First-principles data

formula	space group	functional	frequency of ²⁰⁹Bi's highest NQR line [MHz]
BiCa$_{2}$Cl	R$\bar{3}$m, rhombohedral	r2SCAN+rVV10	33.8